DFT results

PET-OMat-S (machine-learned potential) run on HfZrC2 (P63/mmc) finished: volume of the conventional unit cell = 102.5 Å³, number of formula units Z = 2
SevenNet-l3i5+D3(BJ) (machine-learned potential) run on GaCu₂BTe₄ (I4̄, no. 82) finished: volume of the conventional unit cell = 385.9 Å³, number of formula units Z = 2, volume per atom = 24.12 Å³
PET-MAD-S 1.6 (machine-learned potential) run on TiHfO₄ (I4₁/amd, no. 141) finished: volume of the conventional unit cell = 291.6 Å³, number of atoms in the cell = 24, volume per atom = 12.15 Å³
PBE run on NiZr₆Te₂ (P6̄2m, no. 189) finished: volume of the conventional unit cell = 192.1 Å³, number of atoms in the cell = 9, volume per atom = 21.34 Å³